Q: What does DFT-r2SCAN give for Gd3BiRh4O14 (space group R-3m)?
A: The energy above hull (E_hull) is 0.0 meV per atom, the E_coh is 5.43 eV atom⁻¹, the density of states at the Fermi energy is 0.20 per eV per atom, the bare electronic specific heat coefficient γ is 10.6 mJ/(mol K²), the crystal density is 8.23 g/cm^3 and the DFT+SOC formation energy is -1.958 eV atom⁻¹.